Computed values

ordered Sr<sub>0.5</sub>Ca<sub>0.5</sub>O<sub>2</sub> in C2/m, mobile electrons / r2SCAN with spin–orbit coupling / Seebeck coefficient at 300 K and a carrier concentration of 1e+18 cm⁻³ -634 μV K⁻¹ / Seebeck coefficient at 300 K and a carrier concentration of 1e+19 cm⁻³ -436 μV K⁻¹ / Seebeck coefficient at 300 K and a carrier concentration of 1e+20 cm⁻³ -243 μV K⁻¹ / Seebeck coefficient at 300 K and a carrier concentration of 1e+21 cm⁻³ -70 μV K⁻¹
MgGa<sub>2</sub>TiO<sub>6</sub> in R3, mobile electrons / r2SCAN with spin–orbit coupling / Seebeck coefficient at 300 K and a carrier concentration of 1e+18 cm⁻³ -790 μV K⁻¹ / Seebeck coefficient at 300 K and a carrier concentration of 1e+19 cm⁻³ -592 μV K⁻¹ / Seebeck coefficient at 300 K and a carrier concentration of 1e+20 cm⁻³ -394 μV K⁻¹ / Seebeck coefficient at 300 K and a carrier concentration of 1e+21 cm⁻³ -201 μV K⁻¹
ordered Cd<sub>0.6</sub>Zn<sub>0.4</sub>Te<sub>0.2</sub>Se<sub>0.8</sub> in Imm2, hole transport / r2SCAN with spin–orbit coupling (remark: The undoped crystal's own electrons and holes change the coefficient by 10 μV/K or more up to 10¹⁸ per cm³ at 900 K, and the second set's often at heavier doping and lower temperature too. Those values hang on the gap, and on giving electrons and holes the same relaxation time. r2SCAN usually makes a gap too narrow. HSE06 gives these bands a gap of 1.21 eV) / Seebeck coefficient at 300 K and a carrier concentration of 1e+18 cm⁻³ 505 μV K⁻¹ / Seebeck coefficient at 300 K and a carrier concentration of 1e+19 cm⁻³ 308 μV K⁻¹ / Seebeck coefficient at 300 K and a carrier concentration of 1e+20 cm⁻³ 119 μV K⁻¹ / Seebeck coefficient at 300 K and a carrier concentration of 1e+21 cm⁻³ 17 μV K⁻¹
Zn2InSbO6 in R3, electrons / HSE06 with spin–orbit coupling / Seebeck coefficient at 300 K and a carrier concentration of 1e+18 cm⁻³ -314 μV K⁻¹ / Seebeck coefficient at 300 K and a carrier concentration of 1e+19 cm⁻³ -136 μV K⁻¹ / Seebeck coefficient at 300 K and a carrier concentration of 1e+20 cm⁻³ -36 μV K⁻¹
BaAg2GeS4 in I-42m, holes / r2SCAN with spin–orbit coupling / Seebeck coefficient at 300 K and a carrier concentration of 1e+18 cm⁻³ 425 μV K⁻¹ / Seebeck coefficient at 300 K and a carrier concentration of 1e+19 cm⁻³ 233 μV K⁻¹ / Seebeck coefficient at 300 K and a carrier concentration of 1e+20 cm⁻³ 80 μV K⁻¹ / Seebeck coefficient at 300 K and a carrier concentration of 1e+21 cm⁻³ 44 μV K⁻¹
scheelite-type CaSeO<sub>4</sub>, mobile electrons / HSE06 with spin–orbit coupling / Seebeck coefficient at 300 K and a carrier concentration of 1e+18 cm⁻³ -410 μV K⁻¹ / Seebeck coefficient at 300 K and a carrier concentration of 1e+19 cm⁻³ -219 μV K⁻¹ / Seebeck coefficient at 300 K and a carrier concentration of 1e+20 cm⁻³ -72 μV K⁻¹
AgMgAlF<sub>6</sub> in P-31c, mobile electrons / r2SCAN with spin–orbit coupling / Seebeck coefficient at 300 K and a carrier concentration of 1e+18 cm⁻³ -425 μV K⁻¹ / Seebeck coefficient at 300 K and a carrier concentration of 1e+19 cm⁻³ -232 μV K⁻¹ / Seebeck coefficient at 300 K and a carrier concentration of 1e+20 cm⁻³ -78 μV K⁻¹
Na<sub>2</sub>PtO<sub>2</sub> in Immm, mobile electrons / HSE06 with spin–orbit coupling / Seebeck coefficient at 300 K and a carrier concentration of 1e+18 cm⁻³ -613 μV K⁻¹ / Seebeck coefficient at 300 K and a carrier concentration of 1e+19 cm⁻³ -416 μV K⁻¹ / Seebeck coefficient at 300 K and a carrier concentration of 1e+20 cm⁻³ -224 μV K⁻¹ / Seebeck coefficient at 300 K and a carrier concentration of 1e+21 cm⁻³ -62 μV K⁻¹